HSE06 gives Sc₂FeSn₄Ge₂ (space group I4/mmm, tetragonal) (remark: doubtful) a density of states within about 0.2 eV of the Fermi level of 0.108 states/eV per atom.
HSE06 gives substitutional silicon adjacent to substitutional nitrogen in cubic diamond (C) a transition level above valence band (+1/0) of 3.41 eV, a transition level below conduction band (+1/0) of 1.89 eV, a transition level above valence band (0/-1) of 4.18 eV and a transition level below conduction band (0/-1) of 1.12 eV.
r2SCAN+D4 predicts that C₅H₁₂N₂S (space group P2₁/c, monoclinic) has a mean electron mass of 3.12 electron masses.
HSE06 predicts that scandium incorporated on the zirconium sublattice adjacent to chlorine incorporated on the oxygen sublattice in m-ZrO₂ has a transition level above valence band (+2/0) of 0.88 eV, a transition level below conduction band (+2/0) of 4.33 eV, a transition level above valence band (0/-1) of 5.00 eV and a transition level below conduction band (0/-1) of 0.21 eV.
r2SCAN with spin–orbit coupling predicts that Fe₁₄ZnSi (space group P4/mmm, tetragonal) has a magnetic hardness parameter of 0.22 and a spin magnetisation of 2.22 T.
HSE06 predicts that interstitial helium (Heᵢ) diffusion in wurtzite ZnO (charge state 0) (remark: this method missed its lab check) has a migration barrier (along [0 0 1]) of 0.93 eV.
r²SCAN gives TiAu6Al2 (space group Fmmm) a plasma frequency of 4.33 eV, a rms Fermi velocity of 7.13 ×10⁵ m/s, a resistivity times mean free path of 19.4 ×10⁻¹⁶ Ω m², a lowest plasma frequency of 3.36 eV, a highest plasma frequency of 5.10 eV and a resistivity times mean free path along best axis of 14.3 ×10⁻¹⁶ Ω m².
HSE06 predicts that MnGa₂O₄ (space group I4̄, tetragonal) (remark: doubtful: two programs disagree under PBEsol) has a largest spin moment on one atom of 4.319 μB. Experiment gives MnGa2O4 (cubic, Fd-3m) an ordered moment of 3.6 μB (for Mn, 4.2 K).